Simulation summary

Formula & Space group & Functional & Remark & Net magnetic moment [μB/formula unit] \\
\hline
V$_{2}$TaNbO$_{8}$ & C222 & HSE06 & another spin order may be lower & 4.00 \\
Li3VO4 & I-42m & r²SCAN+U & - & 0.00 \\